Simulation summary

[r2SCAN+rVV10] antimony telluroiodide (C2/m, monoclinic): electron density-of-states effective mass = 0.53 mₑ, minimum directional electron effective mass = 0.19 mₑ, effective electron mass m_n* in the direction of largest mass = 1.25 mₑ, energy separation to the next conduction band at the CBM = 0.87 eV, hole density-of-states effective mass = 1.19 mₑ, effective hole mass m_h* along the direction of smallest mass = 0.66 mₑ
[r2SCAN+rVV10] hafnium oxysulfide (P2_13, cubic): electron density-of-states effective mass = 4.20 mₑ, minimum directional electron effective mass = 1.23 mₑ, effective electron mass m_n* in the direction of largest mass = 1.23 mₑ, energy separation to the next conduction band at the CBM = 0.10 eV, hole density-of-states effective mass = 2.45 mₑ, effective hole mass m_h* along the direction of smallest mass = 1.26 mₑ
[DFT (r2SCAN)] NaMnP (P4/nmm, tetragonal): electron density-of-states effective mass = 2.99 mₑ, minimum directional electron effective mass = 1.31 mₑ, effective electron mass m_n* in the direction of largest mass = 1.93 mₑ, energy separation to the next conduction band at the CBM = 0.00 eV, hole density-of-states effective mass = 2.88 mₑ, effective hole mass m_h* along the direction of smallest mass = 0.55 mₑ
[r2SCAN+D4] Bi2Cd2S3I4 (P-3m1, trigonal): electron density-of-states effective mass = 0.44 mₑ, minimum interband spacing to the next-higher band over near-edge electron states = 1.18 eV, minimum directional electron effective mass = 0.17 mₑ, energy separation to the next conduction band at the CBM = 1.42 eV, hole density-of-states effective mass = 4.69 mₑ, minimum splitting between the top two valence bands near the VBM = 0.00 eV
[r2SCAN+rVV10] BaHfSe3 (Pnma, orthorhombic): electron density-of-states effective mass = 0.50 mₑ, minimum directional electron effective mass = 0.23 mₑ, effective electron mass m_n* in the direction of largest mass = 0.53 mₑ, energy separation to the next conduction band at the CBM = 0.07 eV, hole density-of-states effective mass = 0.89 mₑ, effective hole mass m_h* along the direction of smallest mass = 0.61 mₑ
[DFT (r2SCAN)] beta-silver mercury iodide: electron density-of-states effective mass = 0.29 mₑ, minimum directional electron effective mass = 0.30 mₑ, effective electron mass m_n* in the direction of largest mass = 0.32 mₑ, energy separation to the next conduction band at the CBM = 2.31 eV, hole density-of-states effective mass = 2.10 mₑ, effective hole mass m_h* along the direction of smallest mass = 0.99 mₑ
[DFT (r2SCAN)] LiCaFeN2 (P21/c): electron density-of-states effective mass = 2.22 mₑ, minimum directional electron effective mass = 1.19 mₑ, effective electron mass m_n* in the direction of largest mass = 1.91 mₑ, energy separation to the next conduction band at the CBM = 0.00 eV, hole density-of-states effective mass = 1.72 mₑ, effective hole mass m_h* along the direction of smallest mass = 1.15 mₑ
[DFT (r2SCAN)] BaBiBS4 (C2/m, monoclinic): electron density-of-states effective mass = 4.79 mₑ, minimum directional electron effective mass = 0.21 mₑ, effective electron mass m_n* in the direction of largest mass = 35.77 mₑ, energy separation to the next conduction band at the CBM = 0.14 eV, hole density-of-states effective mass = 1.46 mₑ, effective hole mass m_h* along the direction of smallest mass = 0.56 mₑ
[DFT (r2SCAN)] thallium(I) arsenate (P6_3, hexagonal): electron density-of-states effective mass = 0.40 mₑ, minimum directional electron effective mass = 0.38 mₑ, effective electron mass m_n* in the direction of largest mass = 0.48 mₑ, energy separation to the next conduction band at the CBM = 0.95 eV, hole density-of-states effective mass = 4.95 mₑ, effective hole mass m_h* along the direction of smallest mass = 1.24 mₑ
[DFT (r2SCAN)] Zn4P2Se (I-4m2): electron density-of-states effective mass = 0.16 mₑ, minimum directional electron effective mass = 0.13 mₑ, effective electron mass m_n* in the direction of largest mass = 0.35 mₑ, energy separation to the next conduction band at the CBM = 1.25 eV, hole density-of-states effective mass = 1.01 mₑ, effective hole mass m_h* along the direction of smallest mass = 0.30 mₑ
[r2SCAN+rVV10] lead(II) iodide (Pnma, orthorhombic): electron density-of-states effective mass = 1.59 mₑ, minimum directional electron effective mass = 0.38 mₑ, effective electron mass m_n* in the direction of largest mass = 0.60 mₑ, energy separation to the next conduction band at the CBM = 0.29 eV, hole density-of-states effective mass = 4.63 mₑ, effective hole mass m_h* along the direction of smallest mass = 1.56 mₑ
[r2SCAN+rVV10] CaCd2Sb2 (P-3m1, trigonal): electron density-of-states effective mass = 0.37 mₑ, minimum directional electron effective mass = 0.11 mₑ, effective electron mass m_n* in the direction of largest mass = 1.10 mₑ, energy separation to the next conduction band at the CBM = 1.21 eV, hole density-of-states effective mass = 0.56 mₑ, effective hole mass m_h* along the direction of smallest mass = 0.25 mₑ
[DFT (r2SCAN)] lithium zinc phosphide (P4/nmm, tetragonal): electron density-of-states effective mass = 0.91 mₑ, minimum directional electron effective mass = 0.27 mₑ, effective electron mass m_n* in the direction of largest mass = 0.79 mₑ, energy separation to the next conduction band at the CBM = 0.00 eV, hole density-of-states effective mass = 2.05 mₑ, effective hole mass m_h* along the direction of smallest mass = 0.30 mₑ
[r2SCAN+rVV10] Tl2FeGaSe4 (I-42m): electron density-of-states effective mass = 0.69 mₑ, minimum directional electron effective mass = 0.84 mₑ, effective electron mass m_n* in the direction of largest mass = 0.99 mₑ, energy separation to the next conduction band at the CBM = 0.27 eV, hole density-of-states effective mass = 2.17 mₑ, effective hole mass m_h* along the direction of smallest mass = 0.83 mₑ
[DFT (r2SCAN)] Mg4Sb2O9 (P-3c1): electron density-of-states effective mass = 0.38 mₑ, minimum directional electron effective mass = 0.39 mₑ, effective electron mass m_n* in the direction of largest mass = 0.39 mₑ, energy separation to the next conduction band at the CBM = 1.07 eV, hole density-of-states effective mass = 9.57 mₑ, effective hole mass m_h* along the direction of smallest mass = 1.84 mₑ
[r2SCAN+rVV10] Cs2Sn2O3 (C2/c, monoclinic): electron density-of-states effective mass = 0.41 mₑ, minimum directional electron effective mass = 0.19 mₑ, effective electron mass m_n* in the direction of largest mass = 0.77 mₑ, energy separation to the next conduction band at the CBM = 0.42 eV, hole density-of-states effective mass = 0.31 mₑ, effective hole mass m_h* along the direction of smallest mass = 0.26 mₑ
[r2SCAN+rVV10] magnesium telluride (P6_3/mmc, hexagonal): electron density-of-states effective mass = 0.31 mₑ, minimum directional electron effective mass = 0.25 mₑ, effective electron mass m_n* in the direction of largest mass = 0.51 mₑ, energy separation to the next conduction band at the CBM = 1.21 eV, hole density-of-states effective mass = 0.41 mₑ, effective hole mass m_h* along the direction of smallest mass = 0.19 mₑ
[DFT (r2SCAN)] Sr3Zn2In4P6 (R-3m, rhombohedral): electron density-of-states effective mass = 0.34 mₑ, minimum directional electron effective mass = 0.153 mₑ, effective electron mass m_n* in the direction of largest mass = 5.203 mₑ, energy separation to the next conduction band at the CBM = 0.41 eV, hole density-of-states effective mass = 0.357 mₑ, effective hole mass m_h* along the direction of smallest mass = 0.113 mₑ
[DFT (r2SCAN)] zinc germanate (P4_122, tetragonal): electron density-of-states effective mass = 0.27 mₑ, minimum directional electron effective mass = 0.27 mₑ, effective electron mass m_n* in the direction of largest mass = 0.28 mₑ, energy separation to the next conduction band at the CBM = 2.98 eV, hole density-of-states effective mass = 6.99 mₑ, effective hole mass m_h* along the direction of smallest mass = 1.48 mₑ
[DFT (r2SCAN)] octalithium plumbate (R-3, rhombohedral): electron density-of-states effective mass = 0.75 mₑ, minimum directional electron effective mass = 0.69 mₑ, effective electron mass m_n* in the direction of largest mass = 0.82 mₑ, energy separation to the next conduction band at the CBM = 4.84 eV, hole density-of-states effective mass = 10.03 mₑ, effective hole mass m_h* along the direction of smallest mass = 1.98 mₑ
[DFT (r2SCAN)] NaNbO2 (P6_3/mmc, hexagonal): electron density-of-states effective mass = 4.48 mₑ, minimum directional electron effective mass = 1.22 mₑ, effective electron mass m_n* in the direction of largest mass = 1.81 mₑ, energy separation to the next conduction band at the CBM = 0.33 eV, hole density-of-states effective mass = 0.76 mₑ, effective hole mass m_h* along the direction of smallest mass = 0.59 mₑ
[DFT (r2SCAN)] LiNbO3-type magnesium metastannate: electron density-of-states effective mass = 0.33 mₑ, minimum directional electron effective mass = 0.32 mₑ, effective electron mass m_n* in the direction of largest mass = 0.34 mₑ, energy separation to the next conduction band at the CBM = 3.96 eV, hole density-of-states effective mass = 9.33 mₑ, effective hole mass m_h* along the direction of smallest mass = 2.89 mₑ
[DFT (r2SCAN)] CaMn2N2 (P-3m1): electron density-of-states effective mass = 4.74 mₑ, minimum directional electron effective mass = 0.80 mₑ, effective electron mass m_n* in the direction of largest mass = 1.97 mₑ, energy separation to the next conduction band at the CBM = 1.38 eV, hole density-of-states effective mass = 1.41 mₑ, effective hole mass m_h* along the direction of smallest mass = 0.56 mₑ